Computed values

NaCuSe (P4/nmm, No. 129), holes by HSE06+SOC -> maximum power factor per unit relaxation time (PF/τ) at room temperature 13 ×10¹⁰ W/(m K² s), maximum power factor per unit relaxation time (PF/τ) at 600 K 39 ×10¹⁰ W/(m K² s), maximum power factor per unit relaxation time (PF/τ) at 900 K 62 ×10¹⁰ W/(m K² s)
Sr2PdO3 (Immm, No. 71), electron transport by r2SCAN+SOC (remark: The undoped crystal's own electrons and holes change the coefficient by 10 μV/K or more up to 10¹⁹ per cm³ at 600 K and up to 10²⁰ at 900 K, and the second set's often at heavier doping and lower temperature too. Those values hang on the gap, and on giving electrons and holes the same relaxation time. r2SCAN usually makes a gap too narrow. HSE06 gives these bands a gap of 2.03 eV) -> maximum power factor per unit relaxation time (PF/τ) at room temperature 26 ×10¹⁰ W/(m K² s), maximum power factor per unit relaxation time (PF/τ) at 600 K 51 ×10¹⁰ W/(m K² s), maximum power factor per unit relaxation time (PF/τ) at 900 K 73 ×10¹⁰ W/(m K² s)
BaZnOTe (P6_3mc, No. 186), holes by r2SCAN+SOC -> maximum power factor per unit relaxation time (PF/τ) at room temperature 3.6 ×10¹⁰ W/(m K² s), maximum power factor per unit relaxation time (PF/τ) at 600 K 9.5 ×10¹⁰ W/(m K² s), maximum power factor per unit relaxation time (PF/τ) at 900 K 17 ×10¹⁰ W/(m K² s)
barium yttrium oxide (BaY2O4) (Cmcm, No. 63), electron transport by r2SCAN+SOC -> maximum power factor per unit relaxation time (PF/τ) at room temperature 3.7 ×10¹⁰ W/(m K² s), maximum power factor per unit relaxation time (PF/τ) at 600 K 10 ×10¹⁰ W/(m K² s), maximum power factor per unit relaxation time (PF/τ) at 900 K 19 ×10¹⁰ W/(m K² s)
Y3MgAlS7 (P6_3, No. 173), holes by HSE06+SOC -> maximum power factor per unit relaxation time (PF/τ) at room temperature 6.6 ×10¹⁰ W/(m K² s), maximum power factor per unit relaxation time (PF/τ) at 600 K 15 ×10¹⁰ W/(m K² s), maximum power factor per unit relaxation time (PF/τ) at 900 K 21 ×10¹⁰ W/(m K² s)
indium orthoniobate (InNbO4) (Pnc2, No. 30), electron transport by r2SCAN+SOC -> maximum power factor per unit relaxation time (PF/τ) at room temperature 22 ×10¹⁰ W/(m K² s), maximum power factor per unit relaxation time (PF/τ) at 600 K 28 ×10¹⁰ W/(m K² s), maximum power factor per unit relaxation time (PF/τ) at 900 K 27 ×10¹⁰ W/(m K² s)
GaGeSb (P-3m1, No. 164), electron transport by r2SCAN+SOC (remark: The undoped crystal's own electrons and holes change the coefficient by 10 μV/K or more up to 10²⁰ per cm³ at 300 K, up to 10²⁰ at 600 K and up to 10²⁰ at 900 K, and the second set's often at heavier doping and lower temperature too. Those values, of which some even have their sign reversed, hang on the overlap, and on giving electrons and holes the same relaxation time. r2SCAN can close a real gap) -> maximum power factor per unit relaxation time (PF/τ) at room temperature 4.0 ×10¹⁰ W/(m K² s), maximum power factor per unit relaxation time (PF/τ) at 600 K 16 ×10¹⁰ W/(m K² s), maximum power factor per unit relaxation time (PF/τ) at 900 K 34 ×10¹⁰ W/(m K² s)
KPb2Br5 (I4/mcm), electrons by r2SCAN+SOC -> maximum power factor per unit relaxation time (PF/τ) at room temperature 6.4 ×10¹⁰ W/(m K² s), maximum power factor per unit relaxation time (PF/τ) at 600 K 13 ×10¹⁰ W/(m K² s), maximum power factor per unit relaxation time (PF/τ) at 900 K 18 ×10¹⁰ W/(m K² s)